Formula	Space group	Method	Result
scandium aluminum fluoride (ScAlF$_{6}$)	Fm$\bar{3}$m	TM	unit-cell volume 447.7 Å³; number of atoms in the cell 32
Cu	Cmcm	GGA-PBE	cell volume V 50.41 Å³; number of atoms in the cell 4; volume per atom 12.60 Å³
tantalum palladium nickel silicide (Ta$_{2}$PdNiSi$_{4}$)	Pm	r²SCAN	cell volume 116.8 Å³; number of atoms in the cell 8
Rh-Zn compound RhZn$_{2}$	Fddd	r²SCAN	volume of the unit cell (Z = 8) 325.4 Å³; volume per atom 13.56 Å³